AgV2(P2O7)2 (P-1, #2) by DFT-r2SCAN => formation energy relative to the convex hull 0.0 meV atom⁻¹, cohesive energy 5.45 eV atom⁻¹, density of states at the Fermi level 0.18 per eV per atom, γ_band 8.8 mJ/(mol K²), ρ_calc 3.62 g/cm³
Ta5P4 (I4/m, #87) by DFT-r2SCAN => formation energy relative to the convex hull 160 meV atom⁻¹, cohesive energy 6.72 eV atom⁻¹, density of states at the Fermi level 0.30 per eV per atom, γ_band 6.30 mJ/(mol K²), ρ_calc 10.86 g/cm³, energy of formation including the spin-orbit interaction -0.802 eV atom⁻¹